{"formula": "monoclinic NpK2Te3", "sg": "C2/m", "xc": "r2SCAN+rVV10", "Te 5s-band center vs. VBM (occupied states) [eV]": -9.49, "Te 5p PDOS per atom integrated over occupied states": 4.7, "Te 5p-band center vs. VBM (occupied states) [eV]": -1.03}
{"formula": "orthorhombic TaZrN3", "sg": "Pnma", "xc": "r2SCAN", "volume per atom [A^3/atom]": 11}